Computed values

According to r2SCAN+rVV10, BiAsTe3 [P2_1/m] has a magnitude of CQ(As) of 22.9 MHz and a highest nuclear quadrupole resonance frequency of arsenic of 11.4 MHz. At the HSE06 level, GaTeI [Pmn2_1] shows a theoretical smallest direct gap of 2.52 eV, a bandgap calculated with spin–orbit coupling (SOC) of 1.97 eV and a theoretical minimum vertical band gap in the presence of SOC of 2.17 eV. Measurements on Si (Fd-3m) find a defect level below the conduction band of 0.59 eV (for S, double donor, S+ to S2+, substitutional) and a defect level below the conduction band of 0.109 eV (for S, donor, neutral S, optical). According to r2SCAN, a S substitutional in diamond cubic elemental silicon has a (2+/+) charge transition level above the VBM of 0.22 eV and a (+/0) charge transition level above the VBM of 0.58 eV. According to HSEsol, YRuO3 [Pnma] has a magnetic moment per atom of 0.20 μ_B/atom.